Calculated properties

As₄MoTa₂W (Amm2) by PET-OMat-S (machine-learned potential) -> cell volume V 272.1 Å³, number of atoms in the cell 16
Zr2AlN (P63/mmc) by r2SCAN+rVV10 -> cell volume V 130.5 Å³, number of atoms in the cell 8
Hg6SiAs2Te2F6 (P3m1) by r2SCAN+rVV10 -> cell volume V (Z = 1) 417.4 Å³
MnWB4 (Immm) by DFT (PBEsol) -> cell volume V 99.05 Å³, number of atoms in the cell 12, volume per atom 8.254 Å³
B20 CoSi (P213) by r2SCAN meta-GGA -> cell volume V (Z = 4) 84.00 Å³
InTeBr (P2$_1$/c, No. 14) by r2SCAN+rVV10 -> cell volume V 416.9 Å³, number of formula units Z 4
BeCd$_2$ZnS$_4$ (R3m, No. 160) by PET-OMAD-S (machine-learned potential) -> cell volume V (hexagonal axes, 24 atoms) 493.3 Å³
wurtzite GeC (P63mc) by r2SCAN+rVV10 -> cell volume V 47.36 Å³, number of formula units Z 2, volume per atom 11.84 Å³
CaCuO2 (P4/mmm) by r2SCAN meta-GGA -> cell volume V (4 atoms) 46.85 Å³
ThPt$_2$Sn$_2$ (P2$_1$/m, No. 11) by r2SCAN meta-GGA -> cell volume V (Z = 2) 223.5 Å³
SrMg$_2$AuSn (I4mm, No. 107) by r2SCAN meta-GGA -> cell volume V (Z = 2) 257.1 Å³
HfTiSi$_2$O$_8$ (Immm, No. 71) by PET-OMAD-S (machine-learned potential) -> cell volume V (24 atoms) 230.5 Å³
Na2ScO6I (R-3) by DFT (PBEsol) -> cell volume V (hexagonal axes) 351.3 Å³, number of formula units Z 3
IrAl$_5$Cu (P-6m2, No. 187) by SevenNet-0 (machine-learned potential) -> cell volume V (14 atoms) 211.9 Å³
Nb$_6$BiSb (F4$_1$32, No. 210) by r2SCAN meta-GGA -> cell volume V (64 atoms) 1203 Å³, volume per atom 18.80 Å³
skutterudite RhAs$_3$ by PBE+D3 -> cell volume V (32 atoms) 608.3 Å³, volume per atom 19.01 Å³
V$_2$BC (Amm2, No. 38) by HSE06 hybrid DFT -> cell volume V (Z = 2) 67.07 Å³
cubic K$_3$Sb (Fm-3m, No. 225) by MACE-MPA-0 (machine-learned potential) -> cell volume V 599.4 Å³, number of atoms in the cell 16
CaYZn$_4$ (Immm, No. 71) by HISS -> cell volume V (12 atoms) 253.8 Å³
ZrBeB (P-6m2, No. 187) by r2SCAN meta-GGA -> cell volume V 35.22 Å³, number of atoms in the cell 3
MgRhH$_2$ (P4/mmm, No. 123) by r2SCAN meta-GGA -> cell volume V (Z = 1) 37.00 Å³, volume per atom 9.250 Å³
Mg4CuAu2Ge (C2/m) by r2SCAN meta-GGA -> cell volume V 548.5 Å³, number of formula units Z 4
CuAu$_3$ (P6$_3$/mmc, No. 194) by PET-MAD-S 1.6 (machine-learned potential) -> cell volume V (Z = 2) 130.7 Å³
Ba2BiInS5 (Cmc21) by r2SCAN meta-GGA -> cell volume V (Z = 4) 999.0 Å³, volume per atom 27.75 Å³
CaMg$_2$Bi$_2$ (P-3m1, No. 164) by r2SCAN+rVV10 -> cell volume V 148.6 Å³, number of atoms in the cell 5
pyrite-type SiO$_2$ by r2SCAN meta-GGA -> cell volume V 87.72 Å³, number of atoms in the cell 12, volume per atom 7.310 Å³
MgB2S4 (I-4) by r2SCAN meta-GGA -> cell volume V 230.4 Å³, number of atoms in the cell 14
CdSnP$_2$ chalcopyrite by r2SCAN meta-GGA -> cell volume V 408.5 Å³, number of atoms in the cell 16, volume per atom 25.53 Å³
NbMo$_7$C$_4$ (P3m1, No. 156) by PET-MAD-S 1.6 (machine-learned potential) -> cell volume V 152.9 Å³, number of atoms in the cell 12
TiCr$_5$Ga$_2$ (P-4m2, No. 115) by r2SCAN meta-GGA -> cell volume V (8 atoms) 115.3 Å³, volume per atom 14.41 Å³
CuMnO$_4$ (Cmcm, No. 63) by r2SCAN meta-GGA -> cell volume V 273.6 Å³, number of atoms in the cell 24, volume per atom 11.40 Å³
PdSnS$_4$ (P-1, No. 2) by HSE06+D3(BJ) -> cell volume V 116.2 Å³, number of formula units Z 1